Calculated properties

Ir2Sr2Ge2B (#12) / r2SCAN / unscreened free-carrier plasma energy ħω_p: 3.25 eV / lowest of the three principal unscreened plasma energies: 1.78 eV / lowest bulk plasmon energy: 14.09 eV / solar absorptance αs (opaque): 56 % / luminous transmittance of a 10 nm thick film: 39 % / width of the energy range where the principal components of Re ε differ in sign: 0.00 eV